Computed values

IrRhWV (No. 119)
functional: r²SCAN
mean atomic volume: 14.2 Å3/atom

LaLuNb2O8 (Cm), +2% biaxial strain in the (001) plane
functional: r²SCAN+rVV10
mean atomic volume: 13.5 Å3/atom

Fe4LaGe6 (No. 121)
functional: r²SCAN
mean atomic volume: 16.1 Å3/atom

CsRbLiI3 (Cmcm)
functional: r²SCAN+rVV10
mean atomic volume: 41.6 Å3/atom